When I-Cu₂MoS₄ (I4̄2m, #121) is calculated with r²SCAN+rVV10, the exfoliation energy is 19.5 meV/Å², the depth of a free layer's highest filled level below the vacuum's is 5.92 eV, the net moment of a free layer is 0 μB per nm², the calculated excess of a free layer's least direct gap over its band gap is 0.42 eV and the calculated excess of a free layer's band gap over the crystal's is 0.15 eV.
We ran r²SCAN+rVV10 on LaGeBr (R3̄m, #166) and found that its exfoliation energy is 13.0 meV/Å² and its exfoliation energy without the dispersion term is 2.0 meV/Å².
When HfTe₅ (Cmcm, #63) is calculated with r²SCAN+rVV10, the exfoliation energy is 16.5 meV/Å², the depth of a free layer's highest filled level below the vacuum's is 4.44 eV, the net moment of a free layer is 0 μB per nm², the calculated excess of a free layer's band gap over the crystal's is 0.00 eV and the step in the vacuum level across a free layer is 0.00 eV.
When LiB₃O₄F₂ (P4̄, #81) is calculated with rev-vdW-DF2, the exfoliation energy is 12.3 meV/Å².
We ran vdW-DF-cx on SbTe (P3̄m1, #164) and found that its exfoliation energy is 26.2 meV/Å², its depth of a free layer's highest filled level below the vacuum's is 4.50 eV, its net moment of a free layer is 0 μB per nm², its calculated excess of a free layer's band gap over the crystal's is 0.00 eV and its step in the vacuum level across a free layer is 0.00 eV.
We ran vdW-DF3-opt2 on La₂PCl₂ (R3̄m, #166) and found that its exfoliation energy is 13.1 meV/Å².
We ran r²SCAN+rVV10 on CsRbO (C2/m) (orbitals: Cs O Rb) and found that its exfoliation energy is 11.0 meV/Å², its share of Cs s at the top of a free layer's filled states is 1 %, its share of Cs d at the top of a free layer's filled states is 6 %, its share of O s at the top of a free layer's filled states is 0.0 %, its share of O p at the top of a free layer's filled states is 86 % and its share of Rb s at the top of a free layer's filled states is 0.0 %.
When hexagonal GaS is calculated with r²SCAN+D4, the exfoliation energy is 15.2 meV/Å².
We ran r²SCAN+rVV10 on Zr2Te2BrCl (Pmn21) and found that its exfoliation energy is 16.5 meV/Å².
When Ho₂NBr₃ (C2/m, #12) is calculated with optB86b-vdW (remark: 4f levels left out), the exfoliation energy is 17.9 meV/Å², the depth of a free layer's highest filled level below the vacuum's is 6.05 eV, the calculated excess of a free layer's least direct gap over its band gap is 0.43 eV, the calculated excess of a free layer's band gap over the crystal's is 0.14 eV and the step in the vacuum level across a free layer is 0.00 eV.
When Sn₃Te₄ (R3̄m, #166) is calculated with r²SCAN+rVV10, the exfoliation energy is 20.4 meV/Å² and the exfoliation energy without the dispersion term is 6.0 meV/Å².
We ran r²SCAN+D4 on CdI2-type GeI₂ (P3̄m1, #164) and found that its exfoliation energy is 10.0 meV/Å².
We ran optB86b-vdW on Li(NH₃)Br (P2₁, #4) and found that its exfoliation energy is 19.4 meV/Å².
When LuHCl (R3̄m, #166) is calculated with vdW-DF3-opt2, the exfoliation energy is 15.3 meV/Å², the depth of a free layer's highest filled level below the vacuum's is 3.41 eV, the net moment of a free layer is 0 μB per nm², the calculated excess of a free layer's band gap over the crystal's is 0.00 eV and the step in the vacuum level across a free layer is 0.00 eV.
We ran r²SCAN+rVV10 on MnClF (Pmmn, #59) and found that its exfoliation energy is 12.8 meV/Å².
We ran optB86b-vdW on ZrI (R3̄m, #166) and found that its exfoliation energy is 21.2 meV/Å².